DFT results

| Formula | Symmetry | Functional | Direction-averaged plasma frequency [eV] |
|---|---|---|---|
| tetragonal TaNb2B2 | P4/mbm, No. 127 | r²SCAN, from the Fermi surface | 4.61 |
| ReIr2 | Pnma | r²SCAN, from the Fermi surface | 4.97 |
| monoclinic LiNdTe5Se | P21/m, No. 11 | r²SCAN, from the Fermi surface | 7.10 |
| Ba2HfTaO6 | Fm-3m | r²SCAN, from the Fermi surface | 3.59 |